Task: estimate the r2SCAN result for HfOs2IrB (space group P4/mmm).
Answer: unit cell volume 69.70 Å³ and number of atoms in the cell 5

Q: What does PBE give for Sn₂Pb₂N₃F₃ (space group Pmmm, no. 47)?
A: The unit cell volume (10 atoms) is 152.9 Å³ and the volume per atom is 15.29 Å³.